{"compound": "Al4RhSc5", "space_group": "P4/mmm", "method": "r²SCAN", "colour CIELAB (L*)": 81, "colour CIELAB (a*)": -1, "colour CIELAB (b*)": 6, "colour CIELAB (C*)": 6}